First-principles data

AgSbSe3 [C2/m]
functional: r2SCAN
a: 14.83 Å
length of lattice vector b: 3.943 Å
unit cell dimension c: 10.09 Å
mass per unit volume: 5.644 g/cm^3
mean nearest-neighbor separation: 2.622 Å
lattice parameter β (conventional cell): 111.4 degrees